At the DFT (PBEsol) level, tetragonal magnesium zinc oxide Mg5ZnO6 in P4/mmm shows a unit cell volume of 112.9 Å³ and a number of atoms in the cell of 12.
At the DFT (r2SCAN) level, dolomite CaMg(CO3)2 in R-3 shows a unit cell volume (hexagonal axes, Z = 3) of 319.2 Å³.
According to DFT (r2SCAN), tetragonal lithium palladium arsenide LiPd5As in P4/mmm has a unit cell volume (7 atoms) of 107.6 Å³.
At the HISS+SOC level, hexagonal ZrCuGa intermetallic in P6_3/mmc shows a unit cell volume (6 atoms) of 99.28 Å³.